DFT results

With r2SCAN, at 300 K with vibrations, we obtain for CrTiN2 (space group R-3m) a mean atomic volume at room temperature (r²SCAN, lattice vibrations included) of 9.27 Å^3/atom.